First-principles data

formula; functional; remark; common logarithm of the compensating charge per cubic centimetre
synthetic diamond (C) grown at 1100 °C and containing boron impurities at 10^19 per cm³; VASP (PBEsol); an upper limit; 12
lithium-doped ZnO with a dopant concentration of 10^16 cm⁻³, annealed at 800 °C after growth at 1300 °C, an anion share of 1 and a hydrogen partial pressure of 10^0 bar; VASP (PBEsol); "hydrogen from H2 or its compound with the anion, whichever gives it the lower chemical potential; an upper limit"; 12
SnS:Na (N_Na = 10^16 cm⁻³, T_growth = 400 °C, anion share = 1); our DFT code (r²SCAN); an upper limit; 12
10^20 cm⁻³ Ga-doped Si–28 at.% Ge grown at a temperature of 800 °C; our DFT code (r²SCAN); an upper limit; 12
Si grown at 900 °C and doped with Ga to 10^19.85 cm⁻³; our DFT code (r²SCAN); an upper limit; 12
WSe2:Ta (N_Ta = 10^20.6 cm⁻³, T_growth = 1000 °C, anion share = 0.75); VASP (PBEsol); an upper limit; 12
magnesium-doped GaP with a dopant concentration of 10^15.6 cm⁻³, annealed at 475 °C after growth at 1000 °C, an anion share of 0.5 and a hydrogen partial pressure of 10^−1 bar; our DFT code (r²SCAN); an upper limit; 12
solid solution of 20 mol% WS2 in MoS2, Nb-doped at a level of 10^20.05 cm⁻³, after growth at 1100 °C with anion share 0.9; VASP (PBEsol with hybrid band edges); an upper limit; 12